Simulation summary

Crystal	Symmetry	Case	Functional	Result
monoclinic Pt2Zn	C2/m	-	DFT-r2SCAN	ΔH_f -0.44 eV/atom
Ca4PdCu3	Pmm2	-	DFT-r2SCAN	Fermi-level density of states 0.40 per eV per atom
hexagonal LiMg4Os2H13	P63/mmc	-	DFT-r2SCAN	optical permittivity ε_opt 4.18; ionic dielectric constant 11.3; refractive index (RI) 2.04; birefringence Δn 0.109; reflectance in the transparent region below the gap 0.118; electronic polarisability 21.5 Å³ per formula unit
tetragonal PaCuP2	I4/mmm	-	DFT-r2SCAN	Fermi-level DOS including spin-orbit effects 0.77 per eV per atom
monoclinic Au5In2	C2/m	-	DFT-r2SCAN	Re(ε) at 633 nm -22; imaginary part of the relative permittivity at 633 nm 19
normal spinel Mg2TiO4	Fd-3m	-	DFT-r2SCAN	O quadrupolar asymmetry parameter η_Q 0.00; unsigned quadrupole coupling constant (QCC) of O 1.52 MHz; frequency of the uppermost O NQR line 0.455 MHz
monoclinic ZrNbCo2(001)	P21/m	terminated by Zr over Co	DFT-r2SCAN	Co magnetic moment (topmost sites, within atomic spheres) 1.05 μ_B
ilmenite-type ZnGeO3	R-3	-	r2SCAN shifted to the HSE06 gap	absorption threshold for vertical transitions at α = 1 μm⁻¹ 4.79 eV; calculated absorption onset energy minus bandgap 0.36 eV; absorption threshold for vertical transitions at α = 10 μm⁻¹ 5.61 eV; α_direct at λ = 589 nm 0.00 per μm; theoretical maximum power conversion efficiency of a 0.5 μm thick solar cell from direct absorption 0.0 %
Ba3Mn2RuO9	R3m	-	r2SCAN+U	number of electrons in occupied 2p states per O atom 5.0; barycentre of the filled part of the O 2p band referenced to the valence band edge E_v -3.93 eV
Tb5Sb3	P63/mcm	(10-11) surface, ending in half a plane of Tb over Sb	r2SCAN+rVV10	isotropic part of the surface stress tensor (positive for tension) 1.2 N/m
trigonal KTlAu2Te2	P-3m1	-	DFT-HSE06	calculated band gap 0.00 eV
tetragonal HgGa2Po4	I-4	-	DFT-HSE06	calculated smallest direct band-gap energy E_g,dir 0.36 eV; calculated band gap in the presence of spin-orbit coupling 0.00 eV
monoclinic BaZnSn2S6	C2/c	-	r2SCAN+rVV10	atomic volume 25.7 Å^3/atom
trigonal YCrPoO6	P-31c	-	DFT-r2SCAN	n-type DOS effective mass 7.9 m_e; 300 K effective density of conduction-band states N_C 5.6e+20 per cm³; splitting between the lowest CB and the next like-spin CB 0.00 eV; effective mass of holes 3.0 m_e; hole density-of-states effective mass 5.2 m_e; 300 K effective density of valence-band states N_V 3e+20 per cm³
Pd7SnBi2As2	I4/mmm	-	DFT-r2SCAN	mean Bader charge on palladium atoms -0.28 e; mean Bader charge on tin atoms 0.83 e; mean Bader charge on bismuth atoms 0.45 e; mean Bader charge on arsenic atoms 0.12 e
In2GaP2Sb	Imm2	(010) surface, 6.3 Å film	DFT-r2SCAN	VBM depth below vacuum 4.67 eV
tetragonal Hf3FeAl12	P4/mmm	-	DFT-r2SCAN	distance between nearest aluminum atoms 2.65 Å; d_NN(Fe–Al) 2.65 Å; d_NN(Hf–Al) 2.85 Å
Ga4SbN3	P63mc	-	DFT-r2SCAN	G_Hill 52.33 GPa; modulus of elasticity (Hill average) 136.7 GPa; elastic stiffness coefficient c11 161.5 GPa; elastic stiffness coefficient c12 85.59 GPa; elastic stiffness coefficient c13 81.02 GPa; elastic stiffness coefficient c33 257.1 GPa
monoclinic Cs2Th3Te6	C2/m	-	r2SCAN+rVV10	atomic volume 43.1 Å^3/atom
orthorhombic ordered Sr0.5Ca0.5Zn5	Pmmm	-	DFT-r2SCAN	number of electrons in occupied 3d states per Zn atom 10; band center ε_3d − E_F of occupied Zn states -7.60 eV
tetragonal Sr2Fe2OSe2F2	I4/mmm	at 4 GPa	DFT-PBEsol	maximum spin magnetic moment on a single atom 2.856 μ_B
tetragonal Na3CrO4	I-42m	-	DFT-PBEsol	B_0 50 GPa
orthorhombic Ca2MgBi2	Ibam	-	r2SCAN+rVV10 shifted to the HSE06 gap	a-axis refractive index at 589 nm 4.36; refractive index n along [010] at λ = 589 nm 4.21; refractive index along the c axis at 589 nm 4.37
rhombohedral LaZnPO	R-3m	-3% uniaxial strain along [11-20]	MACE-MPA-0 (machine-learned potential)	lowest optical phonon frequency at Γ (imaginary shown as negative) 73.00 1/cm